Simulation summary

crystal, space group, functional, remark, K/G, longitudinal speed of sound [km/s], transverse speed of sound [km/s], mean acoustic wave velocity [km/s], Debye temperature TD [K], minimum lattice thermal conductivity [W/(m·K)]
Pd3Y4Zn, Pmm2, r²SCAN, "metallic, and in good metals electrons carry most of the heat", 3.32, 4.09, 1.90, 2.14, 225, 0.55
AgAu2RhSc4, R-3m, r²SCAN, "metallic, and in good metals electrons carry most of the heat", 3.63, 4.26, 1.91, 2.15, 241, 0.64
Mn5O24P6Ti, P1, r²SCAN+U, -, 2.41, 7.77, 4.02, 4.50, 582, 1.7
Ba6HfO8, Fm-3m, r²SCAN, -, 1.93, 4.75, 2.63, 2.93, 318, 0.74
Hf2Rh4Si4Zr, Immm, r²SCAN, "metallic, and in good metals electrons carry most of the heat", 2.06, 5.94, 3.23, 3.60, 430, 1.1
PPd5Zr, P4/mmm, r²SCAN, "metallic, and in good metals electrons carry most of the heat", 3.27, 5.06, 2.36, 2.66, 316, 0.87
MgMoO12P3Ti, R3c, r²SCAN+U, -, 2.50, 7.69, 3.93, 4.40, 565, 1.6
AuPt2Sc4, R-3m, r²SCAN, "metallic, and in good metals electrons carry most of the heat", 4.13, 4.05, 1.73, 1.96, 215, 0.57
Ba2In6Mg, P-3m1, r²SCAN, "metallic, and in good metals electrons carry most of the heat", 1.88, 3.26, 1.82, 2.02, 194, 0.40
CoPSrZn, P4/nmm, r²SCAN+rVV10, "metallic, and in good metals electrons carry most of the heat", 3.19, 4.03, 1.90, 2.14, 235, 0.60
AlRu2W, P4/mmm, r²SCAN, "metallic, and in good metals electrons carry most of the heat", 2.00, 6.09, 3.33, 3.72, 460, 1.2
BiMn2O6Sr, Cm, r²SCAN+U, "metallic, and in good metals electrons carry most of the heat", 1.90, 5.83, 3.24, 3.61, 473, 1.3
BaGeO3, P212121, r²SCAN, -, 2.13, 4.25, 2.28, 2.55, 295, 0.74
F4MgSn, Cmc21, r²SCAN, -, 1.61, 4.29, 2.50, 2.77, 343, 0.89
BaPtO3, P63cm, r²SCAN, -, 2.03, 3.99, 2.18, 2.43, 290, 0.75
CsCl-type TmZn, -, r²SCAN, "metallic, and in good metals electrons carry most of the heat", 1.74, 3.73, 2.13, 2.37, 254, 0.58